Computed values

With DFT (r2SCAN), we obtain for Pt2CuB2 (I4/mmm, No. 139) (remark: metallic, and in good metals electrons carry most of the heat) a Pugh ratio (K/G) of 2.82, a longitudinal sound velocity of 4.77 km/s, a transverse acoustic velocity of 2.34 km/s, a mean sound speed of 2.63 km/s, a T_D of 347 K and a minimum lattice thermal conductivity of 1.0 W/(m K). Calculations on Ba2MgMo4O10(SeO3)4 (P1, No. 1) with r2SCAN+U shifted to the HSE06 gap yield a calculated E_onset − E_g of 0.11 eV, a threshold energy for direct absorption of 10 per micrometer of 4.33 eV, a 589 nm absorption coefficient due to k-conserving transitions of 0.00 per μm and a photovoltaic efficiency limit of a 0.5 μm film from direct optical transitions of 10.7 %. With r2SCAN with HSE06 band edges, we obtain for N on O's site in NaPrO2 (I41/amd) (remark: further charges may be stable) a 300 K emission peak width (FWHM) for capture of a CBM electron by the 0 charge state of 0.58 eV. Calculations on Hf2CrZn (P4/mmm, No. 123) with DFT (r2SCAN) yield a bare plasma frequency ω_pl of 3.72 eV, a root-mean-square Fermi velocity of 3.56 ×10⁵ m/s, a ρ_0λ product of 14.0 ×10⁻¹⁶ Ω m², a minimum plasma frequency of 2.91 eV, a maximum plasma energy ħω_p of 4.07 eV and a resistivity × MFP along the best axis of 11.6 ×10⁻¹⁶ Ω m². With r2SCAN+rVV10 with HSE06 band edges, we obtain for F at the Te position in ordered Cd0.75Zn0.25Te (P-43m, No. 215) (growth conditions most conducive to defect formation) a defect formation enthalpy with the Fermi energy at midgap of 1.42 eV. With DFT (r2SCAN), we obtain for K6Si2O7 (P21/c) (at 300 K) a frequency below which phonons contribute 50% of κ_L of 49 cm^-1. Calculations on SrCN2 (Pnnm, No. 58) with DFT (r2SCAN) yield a calculated density of 3.12 g/cc, an energy relative to competing phases of -416 meV/atom and a cohesive energy (E_coh) of 5.72 eV/atom. Calculations on Fd-3m Si(111) on P-6c2 BaTiSi3O9(0001) with r2SCAN+rVV10 yield a shortest nearest-neighbor distance across the interface of 1.65 Å. Calculations on Ba2SrBi6Ta6O27 (Immm, No. 71) with DFT (r2SCAN) yield a ΔE(VB1–VB2) of 0.01 eV. Calculations on LaBiSc2O6 (Imm2, No. 44) with SevenNet-0+D3(BJ) (machine-learned potential) yield a lowest ω_opt(Γ) (< 0 if imaginary) of -44.03 cm^-1. With r2SCAN+rVV10, we obtain for Ag2ZnI4 (I-42m, No. 121) an energy above the convex hull of 10 meV/atom, a cohesive energy (E_coh) of 2.41 eV/atom, a calculated density of 5.31 g/cc and a formation energy per atom including spin-orbit coupling of -0.416 eV/atom. With DFT (r2SCAN), we obtain for the (110) surface of Li2SiO3 (Cmc21) (14.0 Å film) an E_vac − E_CBM of 1.06 eV. Calculations on Ge at the Ti position in a-TiO (atomic ratio Ti:O = 33.3:66.7) (mean of the individual site values) with DFT (r2SCAN) (remark: the same calculation in HSE06 failed its lab check; a learned potential made the glass) yield a trap level E_t − E_v (+/0) of 0.43 eV, a trap level E_t − E_v (0/−) of 2.88 eV and a trap level E_t − E_v (−/2−) of 3.20 eV. Calculations on Cs2KPd3F12 (C2, No. 5) with hybrid DFT (HSE06) yield a calculated lowest direct bandgap of 2.39 eV. With DFT (r2SCAN), we obtain for ordered Hg0.5Zn0.5S0.5Se0.5 (P2/m, No. 10) (fixed CdZnSSe cell) a mean nearest-neighbour distance of 2.685 Å and a mean bond length between the Hg site and its 6 nearest neighbours of 2.703 Å. Calculations on a sheet of Sb6S4Te5 (Cm) (1 layer) with PET-MAD-S 1.6+D3(BJ) (machine-learned potential) yield a cleaving energy of 0.35 J/m^2. With r2SCAN+U, we obtain for K2LiUBr6 (Fm-3m) an E_form of -1.82 eV/atom. Calculations on a-Te-As-Si (15 at.% As and 10 at.% Si, balance Te) with r2SCAN+rVV10 (remark: a learned potential made the glass) yield a harmonic specific heat at 500 K of 0.224 J/(g K) and a harmonic specific heat at 600 K of 0.225 J/(g K). Calculations on Zr2VIn (P4/mmm, No. 123) (fixed Zr2TaIn cell) with DFT-PBEsol yield a Drude plasma energy ħω_p along the c axis of 2.327 eV, a mean ρ_0 × λ over crystal directions of 16.09 10⁻¹⁶ Ω m², a product of resistivity and electron mean free path in the ab plane of 13.19 10⁻¹⁶ Ω m² and a ρλ product along [001] of 28.78 10⁻¹⁶ Ω m². With LDA (VWN), we obtain for InSb (P4/nmm, No. 129) (remark: doubtful) a mean magnitude of the group velocity on the Fermi surface of 5.376 10⁵ m/s. With DFT (r2SCAN), we obtain for MoPd12Al3 (P4/mmm, No. 123) a m(Mo) of 0.50 μB. With r2SCAN+rVV10, we obtain for C2H10N2O8P2Zn2 (C2/c) an electron effective mass at 19° from the a axis of 0.52 m0, a m_e* (19° from c*) of 0.67 m0 and a m_e* along b of 0.83 m0. Calculations on Tm3Cu4Ge4 (Immm, No. 71) with DFT (r2SCAN) yield a ρλ product along the least favorable axis of 45.9 ×10⁻¹⁶ Ω m². Calculations on V3W (Immm, No. 71) with DFT (r2SCAN) yield a DOS at E_F with SOC of 1.26 per eV per atom and a cohesive energy per atom with spin-orbit coupling (SOC) of 5.41 eV/atom. Calculations on Zr3Co4Ge4 (Immm) (-1.6% biaxial strain in the (001) plane) with PET-OMat-S (machine-learned potential) yield a lowest ω_opt(Γ) (< 0 if imaginary) of 81.41 cm^-1. With TASK, we obtain for AgMg2InSe4 (Pmn21, No. 31) a calculated electronic band gap of 2.69 eV. Calculations on Sr2AgCuS2F2 (P-4m2) with r2SCAN shifted to the HSE06 gap yield an index of refraction at 589 nm for light polarized perpendicular to the c-axis of 2.33 and a n_c(589 nm) of 2.24. Calculations on Mg2AlNbO6 (I4/m, No. 87) with DFT-PBEsol yield an atomic volume of 10.3 Å³/atom. Calculations on CuTaO3 (C2/m, No. 12) with DFT (r2SCAN) yield a vibrational free energy F_vib at T = 50 K of 63 meV/atom, a vibrational free energy F_vib at T = 100 K of 61 meV/atom, a vibrational free energy F_vib at T = 200 K of 48 meV/atom, a vibrational free energy F_vib at T = 298 K of 28 meV/atom, a vibrational free energy F_vib at T = 600 K of -71 meV/atom and a vibrational free energy F_vib at T = 1000 K of -257 meV/atom. Calculations on the (001) surface of Pt5BeSi2 (P4/nmm) with DFT (r2SCAN) yield a work function φ of 4.24 eV. Calculations on Sr2CoPtO6 (P-1, No. 2) with r2SCAN+U yield a DOS at E_F with SOC of 0.48 per eV per atom. Calculations on HfTiZn4 (F-43m) with DFT (r2SCAN) yield an unscreened plasma energy of the conduction electrons of 3.85 eV, a lowest plasmon excitation energy of 14.61 eV, a −Re(ε)/Im(ε) at a wavelength of 633 nm of 0.21, an opaque-surface solar absorptance α_sol of 41 %, a visible light transmission (VLT) through a 10 nm film of 27 % and an absorptive part ε_2 of the interband dielectric function averaged from 800 to 2500 nm of 40.